Compound  Symmetry  Method  Remark  Result
Heusler Co$_2$FeGe  Fm$\bar{3}$m  RPBE  -  volume of the unit cell 194.4 Å³; number of formula units Z 4
cubic cesium calcium bromide  -  PET-MAD-S 1.6 (machine-learned potential)  -  volume of the unit cell 185.8 Å³; number of formula units Z 1; volume per atom 37.16 Å³
GeAs$_2$S$_2$Te$_2$  Imm2  r²SCAN  -  volume of the unit cell (14 atoms) 353.6 Å³
KTlFe$_2$I$_8$  C2/m  r2SCAN+U+rVV10  -  volume of the unit cell (24 atoms) 1006 Å³; volume per atom 41.92 Å³
NaNiS$_2$  R3m  r²SCAN  -  volume of the unit cell (hexagonal axes) 203.3 Å³; number of atoms in the cell 12
Ni$_3$AgSb$_2$Bi  Cm  MACE-MPA-0 (machine-learned potential)  -  volume of the unit cell 262.2 Å³; number of formula units Z 2
Al$_2$AsSb  R3m  r²SCAN  -  volume of the unit cell (hexagonal axes) 313.5 Å³; number of formula units Z 3; volume per atom 26.12 Å³
Be4AlO4N  R-3m  r²SCAN  -  volume of the unit cell (hexagonal axes, 30 atoms) 217.8 Å³
TaRhNiMn  I$\bar{4}$m2  HSE  doubtful: it relaxed to a cell whose proportions differ from the given one's by over 8%  volume of the unit cell (8 atoms) 113.6 Å³
L12-ordered Au$_3$Cu  -  r²SCAN  -  volume of the unit cell 64.53 Å³; number of atoms in the cell 4
PbSiC2  P-4m2  LDA  -  volume of the unit cell (4 atoms) 52.45 Å³; volume per atom 13.11 Å³
Hg(HF$_2$)$_2$  Fddd  r²SCAN  -  volume of the unit cell 611.5 Å³; number of formula units Z 8
TlAgS  P4/nmm  rev-vdW-DF2  -  volume of the unit cell (Z = 2) 140.4 Å³
wolframite-type scandium tantalate  -  r2SCAN+rVV10  -  volume of the unit cell 138.6 Å³; number of formula units Z 2; volume per atom 11.55 Å³
SnO$_2$ (tin dioxide)  P3$_2$21  r²SCAN  -  volume of the unit cell (Z = 3) 150.6 Å³
SC16 GaAs  Pa-3  GFN1-xTB (tight binding)  -  volume of the unit cell (Z = 8) 353.3 Å³
Nb$_2$Ru  I4/mmm  r²SCAN  -  volume of the unit cell (6 atoms) 99.24 Å³; volume per atom 16.54 Å³
AgCu$_7$O$_4$  R$\bar{3}$m  PET-OMat-S+D3(BJ) (machine-learned potential)  -  volume of the unit cell (hexagonal axes) 478.2 Å³; number of formula units Z 3
KCaGeS$_3$  Cm  r²SCAN  -  volume of the unit cell 638.4 Å³; number of formula units Z 4
InGaPAs  R3m  r²SCAN  -  volume of the unit cell (hexagonal axes) 582.4 Å³; number of formula units Z 6; volume per atom 24.27 Å³
TiBr$_2$ (titanium dibromide)  P$\bar{3}$m1  LDA  -  volume of the unit cell (Z = 1) 64.53 Å³; volume per atom 21.51 Å³
Ga6Se5S  P3m1  rev-vdW-DF2  -  volume of the unit cell (12 atoms) 292.4 Å³
InTiF$_4$  Pnma  r2SCAN+U  -  volume of the unit cell (24 atoms) 379.0 Å³
MgZrO$_3$ (magnesium zirconate)  R3c  HSE  -  volume of the unit cell (hexagonal axes) 343.5 Å³; number of atoms in the cell 30
Sr$_3$Lu$_4$O$_9$  R3  r²SCAN  -  volume of the unit cell (hexagonal axes) 742.1 Å³; number of formula units Z 3; volume per atom 15.46 Å³
ZrMnP  Pnma  r²SCAN  -  volume of the unit cell 177.7 Å³; number of formula units Z 4
Lu$_2$Mg$_2$Ga$_2$HfGeO$_{12}$  Ibca  HSEsol  -  volume of the unit cell (Z = 8) 1816 Å³
SnSbCl  P3m1  r2SCAN+D3(BJ)  -  volume of the unit cell (Z = 1) 91.61 Å³; volume per atom 30.54 Å³
BaNiZnF$_6$  P312  GGA-PBEsol  -  volume of the unit cell (9 atoms) 136.0 Å³
Ca$_4$ZnO$_5$  I4  r2SCAN+rVV10  -  volume of the unit cell (20 atoms) 257.2 Å³
V$_3$Si$_2$O$_8$  Cmce  r2SCAN+rVV10  -  volume of the unit cell 515.8 Å³; number of formula units Z 4
Sn$_3$Sb$_2$Se$_3$Te$_3$  C2/m  MACE-MPA-0 (machine-learned potential)  -  volume of the unit cell (Z = 2) 671.5 Å³